DFT results

DFT-PBEsol run on HfO4V [I-4m2, tetragonal] finished: cell volume V (12 atoms) = 146.7 Å³, volume per atom = 12.22 Å³
DFT-PBE run on B4Mo3Ta2 [Immm, orthorhombic] finished: cell volume V (18 atoms) = 206.3 Å³, volume per atom = 11.46 Å³
DFT-r2SCAN run on BaGa2H [P3m1, trigonal] finished: cell volume V (Z = 1) = 86.28 Å³, volume per atom = 21.57 Å³
DFT-PBEsol run on Li2LaAlO4 [I-42m] finished: cell volume V = 177.3 Å³, number of atoms in the cell = 16
r2SCAN-L run on HfNb4Ta3 [P4/mmm, tetragonal] finished: cell volume V (8 atoms) = 148.9 Å³
DFT-r2SCAN run on AgFLaSb [P4/nmm, tetragonal] finished: cell volume V (8 atoms) = 171.2 Å³
DFT-r2SCAN run on Al2InZn2 [I4/mmm, tetragonal] finished: cell volume V (Z = 2) = 183.1 Å³, volume per atom = 18.31 Å³
DFT-r2SCAN run on KGa2F7 [Cmmm] finished: cell volume V (20 atoms) = 242.7 Å³